{"compound": "Sb2SeTe2", "space_group": "R3m", "system": "sheet, 1 layer", "method": "PBE+D3(BJ)", "cleavage energy E_cl [J m⁻²]": 0.48}
{"compound": "cubic K3YF6", "space_group": "Fm-3m", "method": "r2SCAN meta-GGA", "net spin moment [μ_B/atom]": 0.00}
{"compound": "BaPtCd", "space_group": "P4/nmm", "system": "(001) surface", "method": "r2SCAN+rVV10", "work function Φ [eV]": 1.99}
{"compound": "cubic RhPdBe2", "space_group": "Fm-3m", "method": "r2SCAN meta-GGA", "ρ_ph(300 K) along the best-conducting direction (r2SCAN) [uOhm cm]": 3.70, "r2SCAN electrical resistivity anisotropy ratio (max/min)": 1, "phonon contribution to the resistivity at 77 K (Ziman formula, r2SCAN meta-GGA) [uOhm cm]": 0.37, "phonon-limited (1/ρ)(dρ/dT) at T = 300 K from r2SCAN [% per K]": 0.42, "Drude relaxation time at 300 K (r2SCAN) [fs]": 28.3, "Drude plasma frequency calculated with r2SCAN [eV]": 6.84}
{"compound": "ZnTe", "system": "(001)-plane biaxial strain: +0.8%", "method": "DFT (PBE)", "computed energy band gap [eV]": 1.26, "experiment": "unstrained ZnTe (cubic, F-43m): band gap 2.26 eV (300 K)"}
{"compound": "orthorhombic UNiSi", "space_group": "Pnma", "method": "r2SCAN meta-GGA", "theoretical density [g cm⁻³]": 11.60, "energy relative to the most stable decomposition products [meV atom⁻¹]": 40, "cohesive energy of the solid [eV per atom]": 5.47, "total density of states (TDOS) at E_F [per eV per atom]": 0.92}
{"compound": "brucite MgH2O2", "space_group": "P-3m1", "method": "GW (G0W0@PBE)", "computed E_g (direct) [eV]": 7.466}
{"compound": "rhombohedral TaWC2", "space_group": "R-3m", "method": "r2SCAN+rVV10", "net spin moment [μ_B/atom]": 0.00}
{"compound": "trigonal CsV(SO4)2", "space_group": "P-3", "method": "r2SCAN meta-GGA", "maximum local magnetic moment [Bohr magnetons]": 1.56, "net magnetization [T]": 0.13, "ferromagnetic stabilization energy relative to the lowest competing magnetic order [meV per magnetic atom]": 0.0}
{"compound": "orthorhombic Pb2ZrTiO6", "space_group": "Amm2", "system": "(001)-plane biaxial strain: +0.75%", "method": "DFT (PBE)", "hole effective mass (harmonic mean over directions) [m_0]": 0.572}
{"compound": "trigonal Ti2RuAl", "space_group": "P3m1", "method": "DFT (PBEsol)", "E_f [eV per atom]": -0.24}
{"compound": "trigonal Re2H", "space_group": "P-3m1", "method": "r2SCAN meta-GGA", "net spin moment [μ_B/atom]": 0.00}
{"compound": "TiMoCu2", "space_group": "P4mm", "method": "DFT (PBEsol)", "lowest zone-centre optic mode frequency (negative when imaginary) [cm⁻¹]": 130.5}
{"compound": "BaZr2P3", "space_group": "P-3m1", "method": "DFT (PBEsol)", "electron-phonon-coupling-weighted log-average phonon energy [meV]": 20.5, "defect-free London length λ_L [nm]": 65, "superconducting coherence length in the clean limit [nm]": 3506, "product λ⟨ω²⟩ of EPC constant and mean square phonon frequency [meV²]": 230}
{"compound": "CeIr2P2", "space_group": "P4/nmm", "system": "(100) surface, 6.2 Å film", "method": "DFT (PBEsol)", "E_surf [J m⁻²]": 1.61}
{"compound": "tetragonal ScHfNiRh5", "space_group": "P4/mmm", "method": "r2SCAN meta-GGA", "E_f [eV per atom]": -0.66}